First-principles data

We ran r²SCAN on Ti₆PtIn in Pm-3 and found that its mass density is 7.35 g/cm^3, its E_hull (compound itself excluded from the hull) is 31 meV per atom, its cohesion energy is 4.94 eV/atom and its Fermi-level density of states is 1.05 per eV per atom.